## tetragonal KHF2
GGA-PBE results
volume of the conventional unit cell: 227.3 Å³
number of formula units Z: 4

## KFeTeO6 (space group P312)
r2SCAN+U results
volume of the conventional unit cell (Z = 1): 132.6 Å³

## orthorhombic BeSiN2 (space group Pna21)
HSEsol results
volume of the conventional unit cell: 131.0 Å³
number of formula units Z: 4

## ZrGe2 (space group No. 180)
GGA-PBEsol results
volume of the conventional unit cell (Z = 3): 158.5 Å³
volume per atom: 17.61 Å³

## 3C-SiC (space group No. 216)
LDA results
volume of the conventional unit cell: 81.74 Å³
number of atoms in the cell: 8

## SrAuIn (space group Pnma)
r²SCAN results
volume of the conventional unit cell (Z = 4): 315.4 Å³

## Li4GeS3O (space group No. 36)
GGA-PBE results
volume of the conventional unit cell (Z = 4): 594.4 Å³
volume per atom: 16.51 Å³

## Tm2CaTe4 (space group No. 10)
r²SCAN results
volume of the conventional unit cell (7 atoms): 237.7 Å³

## YNaSe2 (space group No. 59)
r²SCAN results
volume of the conventional unit cell: 205.1 Å³
number of formula units Z: 2
volume per atom: 25.64 Å³

## TiF (space group R-3m)
r2SCAN+D3(BJ) results
volume of the conventional unit cell (hexagonal axes): 154.6 Å³
number of formula units Z: 6
volume per atom: 12.88 Å³

## cubic HfO2
GGA-PBEsol results
volume of the conventional unit cell: 126.5 Å³
number of atoms in the cell: 12

## InBSb2 (space group No. 115)
r2SCAN+D4 results
volume of the conventional unit cell: 204.4 Å³
number of formula units Z: 2